Computed values

CuHg4Se5 (copper mercury selenide) in I-4m2 | r2SCAN+rVV10 | cell volume V: 537.2 Å³ | number of atoms in the cell: 20